Compound	Symmetry	Method	Remark	Result
C₁₀H₁₀Br₂Cu₂N₂	P1̄, no. 2	r2SCAN+rVV10	-	electrons per atom (filled shells, C 2p) 2.6; band centre from the valence band top (filled shells, C 2p) -6.09 eV; electrons per atom (filled shells, Br 4p) 5.6; band centre from the valence band top (filled shells, Br 4p) -3.21 eV
Ag₂Pt₇Sr₃	R3̄m, no. 166	DFT-r2SCAN	-	reflectance (450 nm) 53 %; reflectance (550 nm) 60 %; reflectance (633 nm) 63 %; reflectance (650 nm) 64 %
Cs2Cu2US4	C2/m	r2SCAN+rVV10	-	volume 24.6 Å³ per atom
GaPZr₄	P4/mcc, no. 124	DFT-r2SCAN	-	states at the Fermi level 0.54 per eV per atom
glassy Ti–Ta–B (49 at.% Ti, 20 at.% Ta and 31 at.% B)	-	DFT-r2SCAN	a learned potential made the glass	density 7.55 g/cm³
I₂OV	Immm, no. 71	r2SCAN+U+rVV10	-	field gradient Vzz (V) -12.1 ×10²¹ V/m²; field gradient's asymmetry (V) 0.01; quadrupole coupling size (V) 15.2 MHz; highest NQR line (V) 3.26 MHz; field gradient Vzz (O) -1.40 ×10²¹ V/m²; field gradient's asymmetry (O) 0.07
Al₂Ge₂O₇	C2/c, no. 15	DFT-r2SCAN	-	specific heat at 300 K 0.593 J/(g K)
HfSnSi2O7	C2	DFT-r2SCAN	-	elastic constant (C46) 24.6 GPa
Au₉Ga₃La	C2/m, no. 12	DFT-r2SCAN	-	resistivity times mean free path along worst axis 19.1 ×10⁻¹⁶ Ω m²
Ni4CuIn	F-43m	DFT-r2SCAN	-	bulk modulus 169 GPa
C₄H₂O₄Pb	P2₁/c, no. 14	r2SCAN+rVV10	-	elastic constant (C46) 1.3 GPa
GaOSc₃	Pm3̄m, no. 221	DFT-r2SCAN	-	calculated band gap 0.00 eV